AgZn5 (P-62m); r2SCAN meta-GGA; unit cell volume: 87.00 Å³; number of atoms in the cell: 6
TaNbW2CN3 (P4mm); PET-OMAD-S (machine-learned potential); unit cell volume (8 atoms): 83.20 Å³